| crystal | space group | method | result |
|---|---|---|---|
| orthorhombic CGe2Ta4 | Pbam, No. 55 | DFT-r2SCAN | orbital-resolved DOS at EF for Ta 5d (eV⁻¹ per Ta atom) 0.53; orbital-resolved DOS at EF for Ge 4s (eV⁻¹ per Ge atom) 0.009; orbital-resolved DOS at EF for Ge 4p (eV⁻¹ per Ge atom) 0.11; orbital-resolved DOS at EF for C 2p (eV⁻¹ per C atom) 0.052 |
| Sc2Pd3Ag3 | P63/mmc | DFT-r2SCAN | orbital-resolved DOS at EF for Sc 3d (eV⁻¹ per Sc atom) 0.66; orbital-resolved DOS at EF for Pd 4d (eV⁻¹ per Pd atom) 0.21; orbital-resolved DOS at EF for Ag 4d (eV⁻¹ per Ag atom) 0.071 |
| Y5Rh2Ga | I4/mcm | DFT-r2SCAN | orbital-resolved DOS at EF for Y 4d (eV⁻¹ per Y atom) 0.88; orbital-resolved DOS at EF for Rh 4d (eV⁻¹ per Rh atom) 0.33; orbital-resolved DOS at EF for Ga 4s (eV⁻¹ per Ga atom) 0.016; orbital-resolved DOS at EF for Ga 4p (eV⁻¹ per Ga atom) 0.60 |
| La2CoGe | P21/m | DFT-r2SCAN | orbital-resolved DOS at EF for La 5d (eV⁻¹ per La atom) 0.69; orbital-resolved DOS at EF for La 4f (eV⁻¹ per La atom) 0.070; orbital-resolved DOS at EF for Co 3d (eV⁻¹ per Co atom) 0.48; orbital-resolved DOS at EF for Ge 4s (eV⁻¹ per Ge atom) 0.025; orbital-resolved DOS at EF for Ge 4p (eV⁻¹ per Ge atom) 0.33 |
| orthorhombic CoHfSc2 | Pnma, No. 62 | DFT-r2SCAN | orbital-resolved DOS at EF for Sc 3d (eV⁻¹ per Sc atom) 0.76; orbital-resolved DOS at EF for Hf 5d (eV⁻¹ per Hf atom) 1.07; orbital-resolved DOS at EF for Co 3d (eV⁻¹ per Co atom) 0.55 |
| monoclinic ordered Mg0.5Zn0.5Ir | C2/m, No. 12 | DFT-r2SCAN | orbital-resolved DOS at EF for Ir 5d (eV⁻¹ per Ir atom) 0.51; orbital-resolved DOS at EF for Zn 3d (eV⁻¹ per Zn atom) 0.010 |
| orthorhombic Au2La3Si4Zn2 | Immm, No. 71 | DFT-r2SCAN | orbital-resolved DOS at EF for La 5d (eV⁻¹ per La atom) 0.80; orbital-resolved DOS at EF for La 4f (eV⁻¹ per La atom) 0.072; orbital-resolved DOS at EF for Au 5d (eV⁻¹ per Au atom) 0.090; orbital-resolved DOS at EF for Zn 3d (eV⁻¹ per Zn atom) 0.014; orbital-resolved DOS at EF for Si 3p (eV⁻¹ per Si atom) 0.21 |
| Nb4InB2P | P-6m2 | DFT-r2SCAN | orbital-resolved DOS at EF for Nb 4d (eV⁻¹ per Nb atom) 0.43; orbital-resolved DOS at EF for In 5s (eV⁻¹ per In atom) 0.003; orbital-resolved DOS at EF for In 5p (eV⁻¹ per In atom) 0.033; orbital-resolved DOS at EF for B 2p (eV⁻¹ per B atom) 0.016; orbital-resolved DOS at EF for P 3p (eV⁻¹ per P atom) 0.050 |
| orthorhombic AuPtZn2 | Pmm2, No. 25 | DFT-r2SCAN | orbital-resolved DOS at EF for Pt 5d (eV⁻¹ per Pt atom) 0.20; orbital-resolved DOS at EF for Au 5d (eV⁻¹ per Au atom) 0.064; orbital-resolved DOS at EF for Zn 3d (eV⁻¹ per Zn atom) 0.007 |
| tetragonal AuMn2NNi | P4/mmm, No. 123 | DFT-r2SCAN | orbital-resolved DOS at EF for Mn 3d (eV⁻¹ per Mn atom) 0.37; orbital-resolved DOS at EF for Ni 3d (eV⁻¹ per Ni atom) 0.61; orbital-resolved DOS at EF for Au 5d (eV⁻¹ per Au atom) 0.079; orbital-resolved DOS at EF for N 2p (eV⁻¹ per N atom) 0.12 |
| monoclinic Ca2Mg2Zn | C2/c, No. 15 | DFT-r2SCAN | orbital-resolved DOS at EF for Ca 3d (eV⁻¹ per Ca atom) 0.76; orbital-resolved DOS at EF for Zn 3d (eV⁻¹ per Zn atom) 0.005 |
| orthorhombic Al2Cu5Pt | Pbam, No. 55 | DFT-r2SCAN | orbital-resolved DOS at EF for Pt 5d (eV⁻¹ per Pt atom) 0.30; orbital-resolved DOS at EF for Cu 3d (eV⁻¹ per Cu atom) 0.11; orbital-resolved DOS at EF for Al 3p (eV⁻¹ per Al atom) 0.50 |